{"compound": "CdIn4Sb4Se", "space_group": "R3m", "method": "HSE06", "net moment [μB/formula unit]": 0.00}
{"compound": "Ce3LiNa4O8", "space_group": "R-3m", "method": "r²SCAN+U", "magnetic moment [μB/formula unit]": 1.00}